{"formula": "MgSn6O12", "sg": "R-3, no. 148", "xc": "r²SCAN", "magnetic moment [μB per formula unit]": 0.00}
{"formula": "Hf4Zr4N", "sg": "P-3m1, no. 164", "xc": "r²SCAN", "total magnetic moment [μB/formula unit]": 0.00}
{"formula": "Sr4Bi6O13", "sg": "Amm2", "xc": "r2SCAN+rVV10", "total magnetic moment [μB per formula unit]": 0.00}
{"formula": "orthorhombic LaYO3", "xc": "HSE06", "net magnetic moment [μB/formula unit]": 0.00}
{"formula": "Na3Sm2Ru3O12", "sg": "P-1, no. 2", "xc": "HSE06", "remark": "4f moments left out", "total magnetic moment [μB per formula unit]": 3.0}
{"formula": "PdTa2S6", "sg": "C2/m, no. 12", "xc": "HSE06+D3", "magnetic moment [μB/formula unit]": 0.00}
{"formula": "LiFeCl4", "sg": "P-42c, no. 112", "xc": "r2SCAN+rVV10", "total spin moment [μB per formula unit]": 0.00}
{"formula": "InCdTiCl6", "sg": "P312, no. 149", "xc": "TASK", "remark": "another spin order may be lower", "magnetic moment [μB/formula unit]": 1.00}
{"formula": "Li7Ti4O12", "sg": "P2/m", "xc": "r2SCAN+U", "remark": "the magnetic order is undecided", "magnetic moment [μB per formula unit]": 0.96}
{"formula": "TlPb2Bi", "sg": "I4/mmm, no. 139", "xc": "r2SCAN+rVV10", "net magnetic moment [μB/formula unit]": 0.00}
{"formula": "Al3CrO6", "sg": "R3, no. 146", "xc": "r2SCAN+U", "magnetic moment per formula unit [μB]": 0.00}
{"formula": "Ba2LuO3(O2)", "sg": "Cm, no. 8", "xc": "r²SCAN", "remark": "the magnetic order is undecided", "total magnetic moment [μB/formula unit]": 1.00}